DyK3As2S8 (C2/c), Be interstitial / the study of a defect in DD-RSH-CAM (with r²SCAN+rVV10's lattice and size correction) (remark: 4f levels left out) / EC − ED (DD-RSH-CAM) 1.83 eV / acceptor charge transition level (CTL) of the defect above EV in DD-RSH-CAM 2.68 eV / min(ET − EV, EC − ET) for the deepest defect level in DD-RSH-CAM 1.83 eV